Computed values

[r2SCAN+rVV10] SrAg8Te6 (space group R-3): number of 4d electrons per silver atom in filled states = 9.9, normalized first moment of the occupied Ag 4d projected density of states about E_F = -4.18 eV, number of 5s electrons per tellurium atom in filled states = 1.9, normalized first moment of the occupied Te 5s projected density of states about E_F = -10.91 eV, number of 5p electrons per tellurium atom in filled states = 4.7, normalized first moment of the occupied Te 5p projected density of states about E_F = -2.20 eV
[an estimate of Ce³⁺'s light (r2SCAN+U ΔSCF and a learned potential's force constants)] Ca₃SiO₅ (space group Cm, #8) (remark: in a strongly distorted host): estimated Stokes shift for trivalent cerium = 0.41 eV, estimated FWHM of each of the two Ce³⁺ emission bands at 300 K = 263 meV